Simulation summary

Q: What does r2SCAN meta-GGA give for the zinc titanium niobium oxide ZnTiNb₂O₈ (P2, #3) (remark: signs depend on the cell's orientation)?
A: The piezoelectric matrix element e14 (stress-charge form) is 2.13 C/m2, the piezoelectric matrix element e16 (stress-charge form) is -0.05 C/m2, the piezoelectric matrix element e21 (stress-charge form) is 0.00 C/m2, the piezoelectric matrix element e22 (stress-charge form) is 0.16 C/m2, the piezoelectric matrix element e23 (stress-charge form) is 0.27 C/m2 and the piezoelectric matrix element e25 (stress-charge form) is 0.78 C/m2.